DFT results

Within r2SCAN meta-GGA, AuHfInMg (P4mm, no. 99) is found to have a R(450 nm) of 56 %, a R(550 nm) of 56 %, a R(633 nm) of 57 % and a R(650 nm) of 60 %.

Within r2SCAN meta-GGA, Al$_{4}$Pt$_{2}$V (R$\bar{3}$m, no. 166) is found to have a R(450 nm) of 39 %, a R(550 nm) of 40 %, a R(633 nm) of 37 % and a R(650 nm) of 38 %.

Within r2SCAN meta-GGA, NiIn4 (Im-3m) is found to have a R(450 nm) of 67 %, a R(550 nm) of 64 %, a R(633 nm) of 71 % and a R(650 nm) of 73 %.

Within r2SCAN meta-GGA, CaAgIn2 (Cmcm) is found to have a R(450 nm) of 61 %, a R(550 nm) of 61 %, a R(633 nm) of 59 % and a R(650 nm) of 59 %.

Within r2SCAN meta-GGA, Rh5IrPt4 (P4/mmm) is found to have a R(450 nm) of 75 %, a R(550 nm) of 79 %, a R(633 nm) of 80 % and a R(650 nm) of 80 %.

AuGeMg (F$\bar{4}$3m, no. 216) was studied in r2SCAN meta-GGA, where its R(450 nm) equals 30 %, its R(550 nm) equals 32 %, its R(633 nm) equals 65 % and its R(650 nm) equals 67 %.

Within r2SCAN meta-GGA, CSi$_{3}$ (P$\bar{4}$m2, no. 115) is found to have a R(450 nm) of 34 %, a R(550 nm) of 30 %, a R(633 nm) of 29 % and a R(650 nm) of 29 %.

Within r2SCAN meta-GGA, BaCaMg$_{2}$Pd (P4/mmm, no. 123) is found to have a R(450 nm) of 44 %, a R(550 nm) of 48 %, a R(633 nm) of 50 % and a R(650 nm) of 50 %.

Within r2SCAN meta-GGA, Hf$_{5}$Si$_{3}$ (I4/mcm, no. 140) is found to have a R(450 nm) of 45 %, a R(550 nm) of 48 %, a R(633 nm) of 47 % and a R(650 nm) of 47 %.

Al$_{2}$Ca$_{3}$Pd$_{4}$ (C2/m, no. 12) was studied in r2SCAN meta-GGA, where its R(450 nm) equals 46 %, its R(550 nm) equals 58 %, its R(633 nm) equals 66 % and its R(650 nm) equals 68 %.

Within r2SCAN meta-GGA, Ca$_{2}$OSnSr (P4/mmm, no. 123) is found to have a R(450 nm) of 35 %, a R(550 nm) of 33 %, a R(633 nm) of 34 % and a R(650 nm) of 34 %.

AsBiNi (P2$_{1}$/c, no. 14) was studied in r2SCAN meta-GGA, where its R(450 nm) equals 62 %, its R(550 nm) equals 61 %, its R(633 nm) equals 61 % and its R(650 nm) equals 61 %.